We ran DFT (PBEsol) on schreibersite (triiron phosphide) and found that its cell volume V (32 atoms) is 341.4 Å³ and its volume per atom is 10.67 Å³.

When Ba1 Br6 Cd1 Sr1 (Imm2) is calculated with r2SCAN+SOC, the unit cell volume is 604.8 Å³ and the number of formula units Z is 2.

We ran rev-vdW-DF2 on β-cristobalite silicon(IV) oxide (I-42d) and found that its volume of the conventional unit cell is 172.7 Å³, its number of formula units Z is 4 and its volume per atom is 14.39 Å³.

We ran DFT (r2SCAN) on NdCuO2 (R-3m) and found that its volume of the conventional unit cell (hexagonal axes, 12 atoms) is 206.8 Å³.

When AuCrS2 (R-3m) is calculated with DFT (r2SCAN), the cell volume V (hexagonal axes, Z = 3) is 231.4 Å³.

We ran r2SCAN-L on Ag2 Ba1 F2 Mg1 Te2 (P4mm) and found that its cell volume V is 175.8 Å³ and its number of formula units Z is 1.

We ran GFN1-xTB (tight binding) on Mo1 S2 Se2 W1 (P-6m2) and found that its cell volume is 109.2 Å³, its number of atoms in the cell is 6 and its volume per atom is 18.20 Å³.

When Ge2 Zr3 (P4/mbm) is calculated with DFT (r2SCAN), the volume of the conventional unit cell (Z = 2) is 194.9 Å³ and the volume per atom is 19.49 Å³.